Simulation summary

Q: What does SevenNet-0+D3(BJ) (machine-learned potential) give for CdSe (cadmium(II) selenide) (space group R3m)?
A: The unit cell volume (hexagonal axes, 36 atoms) is 1036 Å³ and the volume per atom is 28.79 Å³.

Q: What does hybrid DFT (HSE06) give for La2Cr2CSi2 (space group I4/mmm)?
A: The unit cell volume (Z = 2) is 260.0 Å³.

Task: estimate the SevenNet-0+D3(BJ) (machine-learned potential) result for Sn₆SiO₈ (space group F-43m).
Answer: unit cell volume 1066 Å³ and number of formula units Z 4

Q: What does r2SCAN+rVV10 give for BaRbAs (space group Pnma)?
A: The unit cell volume is 457.9 Å³, the number of formula units Z is 4 and the volume per atom is 38.16 Å³.

Q: What does r2SCAN+rVV10 give for Rb₂TeSe₄ (space group C2/m)?
A: The unit cell volume is 445.9 Å³ and the number of formula units Z is 2.

Q: What does SevenNet-0 (machine-learned potential) give for Si₅GeP₈ (space group Pm)?
A: The unit cell volume is 297.6 Å³ and the number of formula units Z is 1.

Task: estimate the HSEsol result for InSc₂KTe₄ (space group P2/m).
Answer: unit cell volume 244.7 Å³, number of atoms in the cell 8 and volume per atom 30.59 Å³

Task: estimate the MACE-MPA-0 (machine-learned potential) result for Ir3Si (space group P4/mmm).
Answer: unit cell volume 54.75 Å³ and number of atoms in the cell 4